Compound, Space group, Case, Theory, Electronic heat capacity coefficient γ [mJ/(mol K²)]
orthorhombic Co₃Ga, Cmcm, -, PBEsol+DMFT, 73.64
FeB-type titanium monosilicide (TiSi), Pnma, -0.5% biaxial strain in the (001) plane, PBEsol+DMFT, 1.380